Task: estimate the PBEsol+U+D4 result for tetragonal CaCu2SiS4 [I-42m].
Answer: lowest zone-center optical phonon frequency (negative if imaginary) 57.86 cm⁻¹

Task: estimate the SOGGA result for tetragonal Cs2CdCl2Br2 [I4/mmm].
Answer: lowest zone-center optical phonon frequency (negative if imaginary) 38.30 cm⁻¹, mean electronic dielectric constant ε∞ 3.217, zero-frequency electronic refractive index (directional average) 1.794 and optical anisotropy Δn (ne − no) -0.006

Q: What does PET-OMAD-S (machine-learned potential) give for GaAl2As2Sb [Imm2]?
A: The lowest zone-center optical phonon frequency (negative if imaginary) is 69.57 cm⁻¹, the mean phonon thermal conductivity κph at a temperature of 300 K is 25.73 W/(m K) and the isotropic average of the lattice thermal conductivity tensor at 300 K in the absence of isotopic disorder is 26.07 W/(m K).

Task: estimate the r2SCAN result for fergusonite LaNbO4 [C2/c].
Answer: lowest zone-center optical phonon frequency (negative if imaginary) 92.28 cm⁻¹, mean electronic dielectric constant ε∞ 4.412 and zero-frequency electronic refractive index (directional average) 2.100
Experimentally, it has a refractive index of 2.094 (fergusonite, single crystal, middle principal value).

Q: What does r2SCAN give for hexagonal SrPdSb (strontium palladium antimonide) [P63/mmc]?
A: The lowest zone-center optical phonon frequency (negative if imaginary) is 51.77 cm⁻¹.

Task: estimate the PBEsol result for tetragonal Ba2Sr2InGa3Al4 [I4mm] (+1.5% shear strain between [110] and [001]).
Answer: lowest zone-center optical phonon frequency (negative if imaginary) 64.11 cm⁻¹

Q: What does r2SCAN give for rhombohedral B2PSb [R3m]?
A: The lowest zone-center optical phonon frequency (negative if imaginary) is 86.30 cm⁻¹, the mean phonon thermal conductivity κph at a temperature of 300 K is 110.7 W/(m K), the phonon thermal conductivity κph in the plane normal to c at 300 K is 142.8 W/(m K) and the isotropic average of the lattice thermal conductivity tensor at 300 K in the absence of isotopic disorder is 131.3 W/(m K).

Q: What does r2SCAN give for orthorhombic SrMg2Zr2O7 (strontium magnesium zirconium oxide) [Imm2] (on the lattice of SrMg2Ti2O7)?
A: The lowest zone-center optical phonon frequency (negative if imaginary) is 53.68 cm⁻¹, the mean electronic dielectric constant ε∞ is 3.955 and the zero-frequency electronic refractive index (directional average) is 1.989.

Task: estimate the PBEsol result for cubic GaTaO4 (gallium tantalum oxide) [F-43m].
Answer: lowest zone-center optical phonon frequency (negative if imaginary) 27.79 cm⁻¹, mean electronic dielectric constant ε∞ 2.348, zero-frequency electronic refractive index (directional average) 1.532 and optical anisotropy Δn (ne − no) 0.000

Task: estimate the GFN1-xTB (tight binding) result for monoclinic Ge4Si3C [Pm] (-3.6% biaxial strain in the (100) plane) (remark: doubtful: it relaxed to a cell whose proportions differ from the given one's by over 8%).
Answer: lowest zone-center optical phonon frequency (negative if imaginary) 59.57 cm⁻¹

Task: estimate the rigid-ion Morse (force field) result for LiNbO3-type MgTiO3 [R3c].
Answer: lowest zone-center optical phonon frequency (negative if imaginary) 210.4 cm⁻¹

Task: estimate the r2SCAN result for orthorhombic CsVTe3 (cesium vanadium telluride) [C2221] (on the lattice of CsVSe3).
Answer: lowest zone-center optical phonon frequency (negative if imaginary) 40.03 cm⁻¹

Task: estimate the HSE06 result for cubic intermetallic Cd7Sn [Fm-3m].
Answer: lowest zone-center optical phonon frequency (negative if imaginary) 38.64 cm⁻¹

Task: estimate the HSE06 result for orthorhombic intermetallic HfRhNiCu [Pmmm] (+1.6% biaxial strain in the (001) plane).
Answer: lowest zone-center optical phonon frequency (negative if imaginary) 124.0 cm⁻¹

Task: estimate the BLYP result for GeSi4 [I-4m2] (at 1.5 GPa).
Answer: lowest zone-center optical phonon frequency (negative if imaginary) 87.30 cm⁻¹

Q: What does optB88-vdW give for tetragonal ZrTe (zirconium telluride) [P4/nmm] (-1.2% biaxial strain in the (001) plane)?
A: The lowest zone-center optical phonon frequency (negative if imaginary) is 68.20 cm⁻¹.